MgCu₂Zn₂O₅ (R3m) (on the lattice of MgCd2Zn2O5) was studied in HSE06, where its near-Fermi-level density of states (DOS, window half-width ≈ 0.2 eV) equals 0.293 states/eV per atom. Within TASK, WMo₂Ni₂ (I4mm) (-0.8% uniaxial strain along [001]) is found to have a near-Fermi-level density of states (DOS, window half-width ≈ 0.2 eV) of 0.304 states/eV per atom.